{"compound": "Zn2Y4S", "space_group": "No. 12", "method": "r²SCAN", "ρλ product along the least favorable axis [×10⁻¹⁶ Ω m²]": 141}
{"compound": "TmMnGe", "space_group": "P-62m", "method": "r²SCAN", "ρλ product along the least favorable axis [×10⁻¹⁶ Ω m²]": 79.7}
{"compound": "Ga3Pt12Nb", "space_group": "No. 123", "method": "r²SCAN", "ρλ product along the least favorable axis [×10⁻¹⁶ Ω m²]": 25.3}
{"compound": "Pt7SnGe2", "space_group": "I4/mmm", "method": "r²SCAN", "ρλ product along the least favorable axis [×10⁻¹⁶ Ω m²]": 19.2}
{"compound": "Al3RhLa2", "space_group": "No. 166", "method": "r²SCAN", "ρλ product along the least favorable axis [×10⁻¹⁶ Ω m²]": 22.2}
{"compound": "La3Rh4P4", "space_group": "Immm", "method": "r²SCAN", "ρλ product along the least favorable axis [×10⁻¹⁶ Ω m²]": 42.1}
{"compound": "AlBa2LiSi2", "space_group": "No. 72", "method": "r²SCAN", "ρλ product along the least favorable axis [×10⁻¹⁶ Ω m²]": 411}
{"compound": "CuRh2Hf3", "space_group": "No. 123", "method": "r²SCAN", "ρλ product along the least favorable axis [×10⁻¹⁶ Ω m²]": 43.0}
{"compound": "La3Pt2P4", "space_group": "C2/m", "method": "r²SCAN", "ρλ product along the least favorable axis [×10⁻¹⁶ Ω m²]": 32.2}
{"compound": "Al5Ga", "space_group": "No. 164", "method": "r²SCAN", "ρλ product along the least favorable axis [×10⁻¹⁶ Ω m²]": 6.00}
{"compound": "Pd3MgSr2Sb4", "space_group": "No. 115", "method": "r²SCAN", "ρλ product along the least favorable axis [×10⁻¹⁶ Ω m²]": 46.8}
{"compound": "Cu2PdLa8", "space_group": "No. 12", "method": "r²SCAN", "ρλ product along the least favorable axis [×10⁻¹⁶ Ω m²]": 38.9}
{"compound": "GaRh3LaB", "space_group": "No. 63", "method": "r²SCAN", "ρλ product along the least favorable axis [×10⁻¹⁶ Ω m²]": 88.7}
{"compound": "Bi2Sb2Te3", "space_group": "No. 166", "method": "r2SCAN+rVV10", "ρλ product along the least favorable axis [×10⁻¹⁶ Ω m²]": 769}
{"compound": "Pd2SrGe", "space_group": "No. 194", "method": "r²SCAN", "ρλ product along the least favorable axis [×10⁻¹⁶ Ω m²]": 59.1}
{"compound": "CrPtCoO6", "space_group": "No. 15", "method": "r2SCAN+U", "ρλ product along the least favorable axis [×10⁻¹⁶ Ω m²]": 99.0, "spin polarisation of the current [%]": -100}